First-principles data

Crystal & Space group & Method & Result \\
\hline
Na3UO4 & P2/c & r²SCAN+U shifted to the HSE06 gap & refractive index in the long-wavelength limit 1.81; ion-clamped dielectric constant 3.27; RI at 589 nm 1.84; optical anisotropy Δn in the long-wavelength limit 0.103; birefringence Δn at 589 nm 0.111; Abbe's number 35 \\
Ba2PmInS5 & Cmc21 & r²SCAN+rVV10 shifted to the HSE06 gap & refractive index in the long-wavelength limit 2.33; ion-clamped dielectric constant 5.44; RI at 589 nm 2.46; optical anisotropy Δn in the long-wavelength limit 0.044; birefringence Δn at 589 nm 0.055; photon energy hν at the 1 per micron onset of direct absorption 2.73 eV \\